At the r2SCAN level, face-centered cubic actinium (Ac) shows a Cv (T = 50 K) of 21.5 J/(mol K), a Cv (T = 100 K) of 24.0 J/(mol K), a Cv (T = 200 K) of 24.7 J/(mol K), a Cv (T = 298 K) of 24.8 J/(mol K), a Cv (T = 600 K) of 24.9 J/(mol K) and a Cv (T = 1000 K) of 24.9 J/(mol K).

According to r2SCAN, Heusler Co2MnGa (Fm-3m) has a Cv (T = 50 K) of 13.2 J/(mol K), a Cv (T = 100 K) of 48.4 J/(mol K), a Cv (T = 200 K) of 81.2 J/(mol K), a Cv (T = 298 K) of 90.8 J/(mol K), a Cv (T = 600 K) of 97.6 J/(mol K) and a Cv (T = 1000 K) of 98.8 J/(mol K).

At the r2SCAN+rVV10 level, Ba(OH)Br·2H2O (P4/nmm) shows a Cv (T = 50 K) of 40 J/(mol K), a Cv (T = 100 K) of 78 J/(mol K), a Cv (T = 200 K) of 115 J/(mol K), a Cv (T = 298 K) of 137 J/(mol K), a Cv (T = 600 K) of 176 J/(mol K) and a Cv (T = 1000 K) of 203 J/(mol K).

According to r2SCAN, monoclinic BaBiAlO₄ (P2₁/m) has a Cv (T = 50 K) of 39.9 J/(mol K), a Cv (T = 100 K) of 72.8 J/(mol K), a Cv (T = 200 K) of 113.4 J/(mol K), a Cv (T = 298 K) of 136.5 J/(mol K), a Cv (T = 600 K) of 162.4 J/(mol K) and a Cv (T = 1000 K) of 170.1 J/(mol K).

According to r2SCAN, AlIrF6 (R-3) has a Cv (T = 50 K) of 20.0 J/(mol K), a Cv (T = 100 K) of 60.0 J/(mol K), a Cv (T = 200 K) of 121.6 J/(mol K), a Cv (T = 298 K) of 153.6 J/(mol K), a Cv (T = 600 K) of 185.6 J/(mol K) and a Cv (T = 1000 K) of 194.4 J/(mol K).

According to r2SCAN, cubic Ca₄MgAu (F4̄3m) has a Cv (T = 50 K) of 64.8 J/(mol K), a Cv (T = 100 K) of 114.6 J/(mol K), a Cv (T = 200 K) of 139.2 J/(mol K), a Cv (T = 298 K) of 144.6 J/(mol K), a Cv (T = 600 K) of 148.2 J/(mol K) and a Cv (T = 1000 K) of 149.4 J/(mol K).

At the r2SCAN level, orthorhombic BeSeO₃·H₂O (P2₁2₁2₁) shows a Cv (T = 50 K) of 18.4 J/(mol K), a Cv (T = 100 K) of 44.0 J/(mol K), a Cv (T = 200 K) of 83.2 J/(mol K), a Cv (T = 298 K) of 112.8 J/(mol K), a Cv (T = 600 K) of 155.2 J/(mol K) and a Cv (T = 1000 K) of 174.4 J/(mol K).

According to r2SCAN+U, rhombohedral Sr₆ScCr(BO₃)₆ (R3̄) has a Cv (T = 50 K) of 83 J/(mol K), a Cv (T = 100 K) of 237 J/(mol K), a Cv (T = 200 K) of 429 J/(mol K), a Cv (T = 298 K) of 534 J/(mol K), a Cv (T = 600 K) of 688 J/(mol K) and a Cv (T = 1000 K) of 752 J/(mol K).

At the r2SCAN+U level, orthorhombic Sr₂MnGaO₅ (Ima2) shows a Cv (T = 50 K) of 30.6 J/(mol K), a Cv (T = 100 K) of 83.7 J/(mol K), a Cv (T = 200 K) of 150.3 J/(mol K), a Cv (T = 298 K) of 180.9 J/(mol K), a Cv (T = 600 K) of 211.5 J/(mol K) and a Cv (T = 1000 K) of 219.6 J/(mol K).

According to r2SCAN+rVV10, orthorhombic Cs₅Nb₂S₄Br₉ (Immm) has a Cv (T = 50 K) of 250 J/(mol K), a Cv (T = 100 K) of 370 J/(mol K), a Cv (T = 200 K) of 448 J/(mol K), a Cv (T = 298 K) of 472 J/(mol K), a Cv (T = 600 K) of 492 J/(mol K) and a Cv (T = 1000 K) of 496 J/(mol K).

At the r2SCAN+U level, trigonal Cr₄V₂O₉ (P3̄c1) shows a Cv (T = 50 K) of 14 J/(mol K), a Cv (T = 100 K) of 70 J/(mol K), a Cv (T = 200 K) of 198 J/(mol K), a Cv (T = 298 K) of 270 J/(mol K), a Cv (T = 600 K) of 342 J/(mol K) and a Cv (T = 1000 K) of 363 J/(mol K).

At the r2SCAN level, rhombohedral Mg₂SeS (R3̄m) shows a Cv (T = 50 K) of 18.4 J/(mol K), a Cv (T = 100 K) of 54.8 J/(mol K), a Cv (T = 200 K) of 84.0 J/(mol K), a Cv (T = 298 K) of 92.0 J/(mol K), a Cv (T = 600 K) of 97.6 J/(mol K) and a Cv (T = 1000 K) of 99.2 J/(mol K).